First-principles data

Within HSE06, Na2GaAlO4 [Pc] is found to have a calculated band gap of 5.26 eV.
Within WC, a (111) slab of cubic Ra2Sn [Fm-3m] (film thickness 14.7 Å) is found to have a calculated band gap of 0.00 eV.